Calculated properties

We ran HSEsol on O6 Pb2 Ru1 Ta1 [#123] and found that its computed bandgap energy is 0.00 eV.

We ran HSE on Ag6MgF8 [R-3] and found that its computed bandgap energy is 2.35 eV.

When As1 Ga1 is calculated with r2SCANh, the computed bandgap energy is 1.49 eV. In the lab, it shows a band gap of 1.43 eV (sphalerite, at Γ).

We ran HSE on BaS3O9 [P21] and found that its computed bandgap energy is 4.77 eV.

We ran an optimally tuned hybrid with spin-orbit coupling on Y3Al5O12 garnet (on the r2SCAN structure) and found that its computed bandgap energy is 7.61 eV. In the lab, it shows a band gap of 6.5 eV.

We ran HSE on Fe1 Ti5 [#123] and found that its computed bandgap energy is 0.00 eV.

We ran HSE on C4H4ILiO5 [#14] and found that its computed bandgap energy is 3.54 eV.

We ran HSE on Ag3 Au1 S2 [#214] and found that its computed bandgap energy is 1.14 eV.

We ran HSEsol on Mo4Al3 [P6/mmm] and found that its computed bandgap energy is 0.00 eV.

When In1 Sn1 Ti6 [#38] is calculated with r²SCAN, the computed bandgap energy is 0.00 eV.

We ran HSE03 on Zr3Pd5AuAl3 [Imm2] and found that its computed bandgap energy is 0.00 eV.

When Se1 Zn1 [#194] is calculated with sX-LDA, the computed bandgap energy is 0.85 eV. As measured, Se1 Zn1 (phase not stated) has a band gap of 2.82 eV (direct (Γ), extrapolated to 0 K).

When BaSrMgNbO6 [F-43m] is calculated with r²SCAN, the computed bandgap energy is 0.00 eV.

We ran HSE on Cd1 Ge3 O7 [#5] and found that its computed bandgap energy is 3.83 eV.

When TiFeIr6 [P4/mmm] is calculated with HSE, the computed bandgap energy is 0.00 eV.

When a (100) film of BeCN2 (about 9 Å thick (on the ordered crystal's own axes), with Ge for the outermost C) is calculated with GGA-PBEsol, the computed bandgap energy is 0.58 eV.